Simulation summary

cubic LaIn3 (Pm-3m) / r²SCAN / volume of the unit cell (Z = 1) 108.3 Å³
monoclinic ordered Al0.5Ga0.5VO4 (C2/m) / GGA-PBEsol / volume of the unit cell 267.5 Å³ / number of atoms in the cell 24 / volume per atom 11.14 Å³
CoPd (P-6m2) / PET-OMat-S (machine-learned potential) / volume of the unit cell (Z = 1) 26.74 Å³ / volume per atom 13.37 Å³
NbF3 (Ibam) / r²SCAN / volume of the unit cell 277.9 Å³ / number of formula units Z 4
orthorhombic TmFe5B2 (Immm) / r²SCAN / volume of the unit cell (16 atoms) 184.3 Å³
α′-FeCo / HSE / volume of the unit cell 23.61 Å³ / number of formula units Z 1
tetragonal BaCuNbSe4 (I-4) / r2SCAN+rVV10 / volume of the unit cell 371.8 Å³ / number of atoms in the cell 14
trigonal VMo2 (P-3m1) / GGA-PBEsol / volume of the unit cell 43.50 Å³ / number of formula units Z 1
monoclinic LaY2Sc3O9 (Cm) / HSE / volume of the unit cell 386.2 Å³ / number of formula units Z 2
orthorhombic LiSbS2 (Pna21) / r²SCAN / volume of the unit cell 351.2 Å³ / number of atoms in the cell 16
CSi3 (P-6m2) / optPBE-vdW / volume of the unit cell (8 atoms) 121.6 Å³
YIr3GaSi (C2/m) / r²SCAN / volume of the unit cell 396.7 Å³ / number of atoms in the cell 24